DFT results

[r2SCAN] Au₃CuCa in I4mm: density of states at the Fermi energy including spin-orbit interaction = 0.38 per eV per atom
[r2SCAN] Zn₄AuCu₄ in I4/mmm: density of states at the Fermi energy including spin-orbit interaction = 0.27 per eV per atom
[r2SCAN] Sr4Mg3Ir2 in C2/m: density of states at the Fermi energy including spin-orbit interaction = 0.57 per eV per atom
[r2SCAN] IrLa₂ in Pnma: density of states at the Fermi energy including spin-orbit interaction = 0.82 per eV per atom, cohesion energy calculated with SO coupling = 5.36 eV per atom
[r2SCAN] ZrHf₂Se in Cmcm: density of states at the Fermi energy including spin-orbit interaction = 0.49 per eV per atom
[r2SCAN] BiAu₅Ag in P4/mmm: density of states at the Fermi energy including spin-orbit interaction = 0.43 per eV per atom
[r2SCAN] FeW₄Ta₅ in P4/mmm: density of states at the Fermi energy including spin-orbit interaction = 0.57 per eV per atom, cohesion energy calculated with SO coupling = 7.34 eV per atom
[r2SCAN] ordered CuSn₀.₅Si₀.₅As₂ in I4̄: density of states at the Fermi energy including spin-orbit interaction = 0.49 per eV per atom
[r2SCAN] Au₂Mg₂SrGe₂ in R3̄m: density of states at the Fermi energy including spin-orbit interaction = 0.30 per eV per atom
[r2SCAN] MnCu₂SbS₄ in I4̄2m: density of states at the Fermi energy including spin-orbit interaction = 0.23 per eV per atom
[r2SCAN] CrTeS in F-43m: density of states at the Fermi energy including spin-orbit interaction = 0.51 per eV per atom
[r2SCAN] ordered MgTa₀.₅Nb₁.₅N₃ in C2/m: density of states at the Fermi energy including spin-orbit interaction = 0.09 per eV per atom, cohesion energy calculated with SO coupling = 6.17 eV per atom
[r2SCAN] Sn₂Co₃La in P6₃/mmc: density of states at the Fermi energy including spin-orbit interaction = 0.76 per eV per atom
[r2SCAN] CuPt₄Y₂As₃ in P4̄m2: density of states at the Fermi energy including spin-orbit interaction = 0.46 per eV per atom
[r2SCAN] MgAu2Bi in P4/mmm: density of states at the Fermi energy including spin-orbit interaction = 0.31 per eV per atom
[r2SCAN] Au₃MoV₁₂ in Pmmm: density of states at the Fermi energy including spin-orbit interaction = 1.09 per eV per atom
[r2SCAN] Ac2Al3Si in Pmm2: density of states at the Fermi energy including spin-orbit interaction = 0.39 per eV per atom
[r2SCAN] GaRhTh in P6̄2m: density of states at the Fermi energy including spin-orbit interaction = 0.58 per eV per atom
[r2SCAN] Au₇Ca in Fm3̄m: density of states at the Fermi energy including spin-orbit interaction = 0.37 per eV per atom
[r2SCAN] Cu₅Pt₂Pd₅ in C2/m: density of states at the Fermi energy including spin-orbit interaction = 0.73 per eV per atom
[r2SCAN] Au₂PdMg₈ in Immm: density of states at the Fermi energy including spin-orbit interaction = 0.32 per eV per atom
[r2SCAN] GaIr₂BaB in I4mm: density of states at the Fermi energy including spin-orbit interaction = 0.13 per eV per atom
[r2SCAN] Au₂IrRuLa₆ in P2₁/c: density of states at the Fermi energy including spin-orbit interaction = 0.82 per eV per atom
[r2SCAN] Am₃K₂O₆ in C2/m: density of states at the Fermi energy including spin-orbit interaction = 0.27 per eV per atom
[r2SCAN] In₂Pt₂Sr₃ in Pbcm: density of states at the Fermi energy including spin-orbit interaction = 0.41 per eV per atom
[r2SCAN] Al₄Pt₃IrY₂ in P4̄m2: density of states at the Fermi energy including spin-orbit interaction = 0.53 per eV per atom, cohesion energy calculated with SO coupling = 5.60 eV per atom
[r2SCAN] Pt₄PdRh₃ in I4/mmm: density of states at the Fermi energy including spin-orbit interaction = 1.42 per eV per atom
[r2SCAN] Ta8Co in I4/mmm: density of states at the Fermi energy including spin-orbit interaction = 0.89 per eV per atom, cohesion energy calculated with SO coupling = 7.21 eV per atom
[r2SCAN] La6Rh3Au in P21/m: density of states at the Fermi energy including spin-orbit interaction = 0.58 per eV per atom
[r2SCAN] Hf2Ni3Au in P4mm: density of states at the Fermi energy including spin-orbit interaction = 0.38 per eV per atom
[r2SCAN] Ir₅Ru₃ in Cmmm: density of states at the Fermi energy including spin-orbit interaction = 0.93 per eV per atom, cohesion energy calculated with SO coupling = 6.33 eV per atom
[r2SCAN] ScYTeSe in R3m: density of states at the Fermi energy including spin-orbit interaction = 0.13 per eV per atom